Simulation summary

Crystal & Symmetry & System & Functional & Result \\
\hline
tetragonal Ac2H4S2Sr & I4/mmm & - & r2SCAN & phonon entropy at 50 K 25.2 J/(mol K); phonon entropy at 100 K 72.0 J/(mol K); phonon entropy at 200 K 144.9 J/(mol K); phonon entropy at 298 K 200.7 J/(mol K); phonon entropy at 600 K 324.0 J/(mol K); phonon entropy at 1000 K 429.3 J/(mol K) \\
hexagonal Ag2Ti & P6/mmm & - & PBEsol+DMFT & Sommerfeld coefficient γ 7.470 mJ/(mol K²) \\
Pr2MgNiO6 & R-3 & element: Ni & r²SCAN, harmonic, at constant volume & harmonic heat capacity at 298 K by r2SCAN 191 J/(mol K) \\
tetragonal GeNi & P4/nmm & - & PBEsol+DMFT & Sommerfeld coefficient γ 1.626 mJ/(mol K²) \\